Task: estimate the r2SCAN+rVV10 result for In2TeS4 [I4/m] (temp. 300 K).
Answer: median mean free path (MFP) of heat-conducting phonons 48 nm, median phonon group velocity (heat-carrying modes) 1.9 km/s and κ-weighted median phonon relaxation time 23 ps

Q: What does r2SCAN+rVV10 shifted to the HSE06 gap give for C5H6OS [P212121]?
A: The static index of refraction (electronic only) is 1.76, the optical permittivity ε_opt is 3.11, the real part of the complex refractive index at 589 nm is 1.80, the zero-frequency electronic birefringence Δn(0) is 0.156, the refractive-index anisotropy at 589 nm is 0.172 and the reciprocal dispersive power is 26.